DFT results

AlSiS [R3̄m, #166], (0001) biaxial strain, ε = -0.75%
functional: r2SCAN+D3(BJ)
cell length a: 3.661 Å
c: 32.61 Å
density ρ: 2.294 g/cm3
nearest-neighbor distance averaged over all atoms: 2.313 Å
minimum first-shell coordination distance d_min of Al: 2.326 Å
longest Al–neighbour distance in the first coordination sphere: 2.419 Å